{"formula": "Al2Si2B2O5N2(PO4)(OH)", "sg": "#1", "xc": "r²SCAN", "energy above competing phases [meV/atom]": 30}
{"formula": "Ta6B4C5", "sg": "#12", "xc": "r²SCAN", "energy above competing phases [meV/atom]": 129, "cohesive energy [eV/atom]": 7.92, "states at Fermi level [per eV per atom]": 0.26}